DFT results

LDA predicts that orthorhombic ZnGeN2 [Pna21] has a conventional cell volume (16 atoms) of 175.3 Å³ and a volume per atom of 10.96 Å³.

PBEsol predicts that AlCuSSe [C2, no. 5] (remark: doubtful: it relaxed to a cell whose proportions differ from the given one's by over 8%) has a cell volume (Z = 4) of 313.0 Å³.

r²SCAN+rVV10 gives OsSbTe [P21/c, no. 14] a volume of the unit cell of 268.3 Å³, a number of formula units Z of 4 and a volume per atom of 22.36 Å³.

PET-OMat-S (machine-learned potential) predicts that CoNi2O6Te [R3, no. 146] has a cell volume V (hexagonal axes, Z = 3) of 325.7 Å³.

r²SCAN predicts that FRhS [P63mc, no. 186] has a unit cell volume of 96.36 Å³ and a number of atoms in the cell of 6.

PBE gives LuMo2Si2 [I4/mmm, no. 139] a unit cell volume of 172.5 Å³, a number of formula units Z of 2 and a volume per atom of 17.25 Å³.

MACE-MPA-0 (machine-learned potential) predicts that Al3Ir2Mn [P4/mmm, no. 123] has a unit cell volume (6 atoms) of 79.60 Å³.

TPSS predicts that rock-salt InN [Fm-3m] has a unit-cell volume of 102.9 Å³ and a number of atoms in the cell of 8.

r²SCAN gives B2C2Cd [Pnnm, no. 58] a unit cell volume of 108.6 Å³ and a number of formula units Z of 2.

optB88-vdW gives otavite (CdCO3) [R-3c] a unit cell volume (hexagonal axes) of 353.3 Å³ and a number of formula units Z of 6.

PBEsol predicts that GdNaSe2 [R-3m, no. 166] has a cell volume V (hexagonal axes, Z = 3) of 305.2 Å³ and a volume per atom of 25.43 Å³.

MACE-MPA-0 (machine-learned potential) predicts that InGaAl2O6 [R3] has a volume of the unit cell (hexagonal axes) of 299.2 Å³ and a number of formula units Z of 3.

PBEsol predicts that MnPbSc [P63/mmc, no. 194] has a unit cell volume (Z = 2) of 114.8 Å³.

PBEsol predicts that AgPb2Sn2 [Ccc2, no. 37] has a cell volume V of 532.2 Å³ and a number of atoms in the cell of 20.

r²SCAN predicts that BaGeTeO6 [P312] has a cell volume V (Z = 1) of 132.1 Å³.

optB88-vdW predicts that Ba2NSbZn [P4/mmm, no. 123] has a unit cell volume of 145.2 Å³, a number of formula units Z of 1 and a volume per atom of 29.04 Å³.

r²SCAN gives Cu14GaZn [Amm2, no. 38] a unit cell volume (32 atoms) of 376.0 Å³.

SevenNet-l3i5 (machine-learned potential) gives AlCo2V [Fm-3m, no. 225] a unit cell volume of 190.7 Å³ and a number of formula units Z of 4.

SevenNet-l3i5 (machine-learned potential) predicts that Al3As2Sb [I-4m2, no. 119] has a volume of the unit cell (12 atoms) of 311.9 Å³.

r²SCAN gives Al2HfZn [Cmcm, no. 63] a cell volume of 266.9 Å³ and a number of formula units Z of 4.

PET-MAD-S 1.6+D3(BJ) (machine-learned potential) gives β-GaN a cell volume V (8 atoms) of 90.16 Å³.

GAM gives As2GaIn5Sb4 [C2, no. 5] a volume of the unit cell of 833.8 Å³, a number of formula units Z of 2 and a volume per atom of 34.74 Å³.

OFR2 predicts that C3NTi4 [Pm-3m, no. 221] has a volume of the unit cell of 78.96 Å³ and a number of atoms in the cell of 8.

r²SCAN+rVV10 gives C9H6CrO3 [P21/m, no. 11] a unit cell volume (38 atoms) of 395.5 Å³.